Simulation summary

formula & symmetry & system & functional & remark & result \\
\hline
ordered SnS$_{1.5}$Se$_{0.5}$ & Fmm2 & under 12 GPa pressure & HSE06+D3(BJ) & - & DOS near E$_{F}$ (about ±0.2 eV) 0.319 states/eV per atom \\
PbGe$_{3}$Si & Imm2 & uniaxially strained by -3% along [010] & HSE06 & - & DOS near E$_{F}$ (about ±0.2 eV) 0.040 states/eV per atom; E(ε) − E(0) 7.800 meV per atom; σ (uniaxial, tension positive) -3.293 GPa \\
GaMn$_{4}$C & I422 & - & LDA & not the ground state; doubtful & DOS near E$_{F}$ (about ±0.2 eV) 0.949 states/eV per atom \\
Ti$_{3}$C$_{2}$N & P$\bar{3}$m1 & - & r2SCAN & - & DOS near E$_{F}$ (about ±0.2 eV) 0.219 states/eV per atom \\